triclinic Sn2GeRuS4 (space group P1); DFT (r2SCAN); unit-cell volume 173.0 Å³; number of formula units Z 1
tetragonal Ir4Zn2GaAl (space group P4/mmm); DFT (r2SCAN); unit-cell volume 108.2 Å³; number of formula units Z 1; volume per atom 13.52 Å³
CsInSb2 (space group C2/m); r2SCAN+rVV10; unit-cell volume (Z = 4) 617.4 Å³
defect chalcopyrite cadmium indium telluride; r2SCAN+D3; unit-cell volume (Z = 2) 495.5 Å³; volume per atom 35.39 Å³
MnCoB2 (space group Pmc21); DFT (r2SCAN); unit-cell volume 64.16 Å³; number of atoms in the cell 8
orthorhombic IrPS (space group Pmn2_1); PET-OMat-S+D3(BJ) (machine-learned potential); unit-cell volume (6 atoms) 92.61 Å³
CaC2-type strontium carbide; PET-MAD-S 1.6 (machine-learned potential); unit-cell volume (6 atoms) 114.7 Å³
monoclinic ordered Hf1.5Zr0.5Sb (space group C2/m); MACE-MPA-0 (machine-learned potential); unit-cell volume (12 atoms) 266.7 Å³
tetragonal Ti2WRh (space group P4/mmm); DFT (r2SCAN); unit-cell volume (4 atoms) 61.05 Å³
Y2Zn3Ge (space group Fmmm); DFT (r2SCAN); unit-cell volume (Z = 8) 954.2 Å³
c-boron nitride; rev-vdW-DF2; unit-cell volume 47.45 Å³; number of atoms in the cell 8; volume per atom 5.932 Å³
monoclinic Cs2Cd2O3 (space group P2_1/c); DFT (r2SCAN); unit-cell volume (14 atoms) 289.8 Å³; volume per atom 20.70 Å³
tetragonal V5Ru3 (space group P4/mmm); hybrid DFT (HSE06); unit-cell volume 104.2 Å³; number of formula units Z 1
monoclinic NbSeS (space group Cm); DFT (r2SCAN); unit-cell volume (18 atoms) 392.4 Å³
cubic Tl4Te3 (space group I-43d); r2SCAN+rVV10; unit-cell volume (Z = 4) 893.2 Å³
cubic InP (indium phosphide) (space group Pa-3); DFT (r2SCAN); unit-cell volume (Z = 8) 377.3 Å³